Mg2PdH4 in C2/c, no. 15
functional: HSE06 hybrid DFT
theoretical VBM–CBM gap: 2.45 eV